First-principles data

We ran DFT (r2SCAN) on Li3TlSi in R3m and found that its unit-cell volume (hexagonal axes) is 256.1 Å³ and its number of atoms in the cell is 15.

When cubic Ba2MnTeO6 in Fm-3m is calculated with HSE12 (remark: not the ground state), the unit cell volume is 552.0 Å³ and the number of formula units Z is 4.

We ran DFT-PBEsol on LaAgOS in P4/nmm and found that its unit cell volume is 143.9 Å³, its number of atoms in the cell is 8 and its volume per atom is 17.99 Å³.

We ran PET-OMAD-S (machine-learned potential) on Ga3In2S2 in R-3m and found that its unit cell volume (hexagonal axes, Z = 3) is 423.7 Å³.

We ran DFT (r2SCAN) on monoclinic La2O2(CN2) in C2/m and found that its conventional cell volume is 211.5 Å³ and its number of atoms in the cell is 14.

We ran PW91 on cubic YSn3 in Fm-3m and found that its cell volume V is 448.6 Å³ and its number of formula units Z is 4.

When tetragonal Ca10Sn6F in I-42m is calculated with DFT (r2SCAN), the unit cell volume is 1007 Å³, the number of formula units Z is 2 and the volume per atom is 29.61 Å³.

We ran rSCAN on SrPtSb-type BaPtAs and found that its conventional cell volume is 78.85 Å³ and its number of atoms in the cell is 3.

When rhombohedral Ge3Si11 in R3m is calculated with GFN1-xTB (tight binding), the conventional cell volume (hexagonal axes, Z = 3) is 942.8 Å³.

We ran MACE-MPA-0+D3(BJ) (machine-learned potential) on RbNbS3 in Amm2 (remark: doubtful: it relaxed to a cell whose proportions differ from the given one's by over 8%) and found that its unit cell volume is 251.9 Å³ and its number of formula units Z is 2.

We ran DFT-PBEsol on cubic CaSn2 in Fd-3m and found that its unit-cell volume (24 atoms) is 672.4 Å³.

We ran DFT-PBEsol on orthorhombic Ir3WO8 in Immm and found that its cell volume (Z = 2) is 258.0 Å³ and its volume per atom is 10.75 Å³.

When cubic RbCl in Pm-3m is calculated with DFT-PBEsol, the unit cell volume (Z = 1) is 58.76 Å³.

When tetragonal Mg3PtPd2 in P4/mmm is calculated with r2SCAN+SOC, the unit cell volume is 93.36 Å³ and the number of atoms in the cell is 6.

When monoclinic Sc3In2N5 in C2/m is calculated with DFT-PBE, the unit-cell volume is 243.0 Å³ and the number of atoms in the cell is 20.

When MgAl2O4 spinel is calculated with RPBE, the cell volume (56 atoms) is 556.6 Å³.

When hexagonal CsBiIn2O6 in P63/m is calculated with DFT (r2SCAN), the unit cell volume is 401.6 Å³ and the number of formula units Z is 2.

We ran DFT-PBE on tetragonal Cu2InGaTe4 in I-4 and found that its unit cell volume is 476.5 Å³, its number of formula units Z is 2 and its volume per atom is 29.78 Å³.

When InGa4NAs4 in R3m is calculated with DFT-PBEsol, the unit cell volume (hexagonal axes) is 633.0 Å³ and the number of atoms in the cell is 30.

When monoclinic GeSn8C in Cm is calculated with DFT (r2SCAN), the volume of the conventional unit cell is 584.0 Å³ and the number of atoms in the cell is 20.

We ran optB86b-vdW on orthorhombic NbTe3 in Cmcm and found that its volume of the conventional unit cell (16 atoms) is 421.9 Å³.

When cubic Sn3CdS4 in Pm-3m is calculated with DFT-PBEsol, the volume of the conventional unit cell is 181.1 Å³ and the number of atoms in the cell is 8.

When rhombohedral KAg4NBr2 in R-3m is calculated with DFT (r2SCAN), the conventional cell volume (hexagonal axes, 24 atoms) is 560.2 Å³.

We ran DFT (r2SCAN) on tetragonal AgScS2 in I41/amd and found that its unit cell volume (16 atoms) is 315.2 Å³.